First-principles data

KNb3O8 [Cmcm], K vacancy
functional: r2SCAN with HSE06 band edges
remark: further charges may be stable
unpaired electrons (charge +1): 0.00
unpaired electrons (charge 0): 1
unpaired electrons (charge -1): 0.00

Y₄GeAs₂Se [P2/m, #10]
functional: DFT-r2SCAN
resistivity times mean free path along worst axis: 91.5 ×10⁻¹⁶ Ω m²